DFT results

When Zr2Ru5GaSi2 (space group P4/mbm) is calculated with r2SCAN meta-GGA, the ε_2^inter(0.5 eV) is 25, the ε_2^inter(0.75 eV) is 10, the ε_2^inter(1 eV) is 8.7, the ε_2^inter(1.25 eV) is 16, the ε_2^inter(1.5 eV) is 24 and the ε_2^inter(2 eV) is 23. We ran r2SCAN meta-GGA on TaNb2Mo (space group I4/mmm) and found that its ε_2^inter(0.5 eV) is 36, its ε_2^inter(0.75 eV) is 31, its ε_2^inter(1 eV) is 22, its ε_2^inter(1.25 eV) is 18, its ε_2^inter(1.5 eV) is 20 and its ε_2^inter(2 eV) is 20. When orthorhombic SrAu2In5 intermetallic (space group Immm, No. 71) is calculated with r2SCAN meta-GGA, the ε_2^inter(0.5 eV) is 56, the ε_2^inter(0.75 eV) is 62, the ε_2^inter(1 eV) is 51, the ε_2^inter(1.25 eV) is 45, the ε_2^inter(1.5 eV) is 44 and the ε_2^inter(2 eV) is 27. When tetragonal GaSn2Sb (gallium tin antimonide) (space group I-42d, No. 122) is calculated with r2SCAN+rVV10, the ε_2^inter(0.5 eV) is 3.3, the ε_2^inter(0.75 eV) is 4.0, the ε_2^inter(1 eV) is 7.0, the ε_2^inter(1.25 eV) is 21, the ε_2^inter(1.5 eV) is 22 and the ε_2^inter(2 eV) is 15. When orthorhombic AlCrO4 (aluminum chromium oxide) (space group Cmmm, No. 65) is calculated with r2SCAN+U, the ε_2^inter(3 eV) is 4.9 and the ε_2^inter(5 eV) is 3.8. We ran r2SCAN+rVV10 on monoclinic InBi2 intermetallic (space group P21/m, No. 11) and found that its ε_2^inter(0.5 eV) is 62, its ε_2^inter(0.75 eV) is 47, its ε_2^inter(1 eV) is 47, its ε_2^inter(1.25 eV) is 47, its ε_2^inter(1.5 eV) is 42 and its ε_2^inter(2 eV) is 30. When monoclinic Sr2AuZn intermetallic (space group P21/m, No. 11) is calculated with r2SCAN meta-GGA, the ε_2^inter(3 eV) is 3.9 and the ε_2^inter(5 eV) is 4.0. When monoclinic NbSb2 (niobium antimonide) (space group C2/m, No. 12) is calculated with r2SCAN meta-GGA, the ε_2^inter(0.5 eV) is 24, the ε_2^inter(0.75 eV) is 19, the ε_2^inter(1 eV) is 16, the ε_2^inter(1.25 eV) is 15, the ε_2^inter(1.5 eV) is 16 and the ε_2^inter(2 eV) is 19. We ran r2SCAN+rVV10 on tetragonal LaAuSb2 (lanthanum gold antimonide) (space group I4/mmm, No. 139) and found that its ε_2^inter(3 eV) is 16 and its ε_2^inter(5 eV) is 6.8. We ran r2SCAN meta-GGA on Hf3Ga3Al (space group Cmcm) and found that its ε_2^inter(3 eV) is 13 and its ε_2^inter(5 eV) is 12. When orthorhombic FrAuSn2 intermetallic (space group Cmcm, No. 63) is calculated with r2SCAN meta-GGA, the ε_2^inter(0.5 eV) is 8.3, the ε_2^inter(0.75 eV) is 14, the ε_2^inter(1 eV) is 17, the ε_2^inter(1.25 eV) is 11, the ε_2^inter(1.5 eV) is 14 and the ε_2^inter(2 eV) is 16. We ran r2SCAN meta-GGA on cubic Co2PdSe4 (cobalt palladium selenide) (space group Fd-3m, No. 227) and found that its ε_2^inter(0.5 eV) is 47, its ε_2^inter(0.75 eV) is 31, its ε_2^inter(1 eV) is 11, its ε_2^inter(1.25 eV) is 14, its ε_2^inter(1.5 eV) is 18 and its ε_2^inter(2 eV) is 18.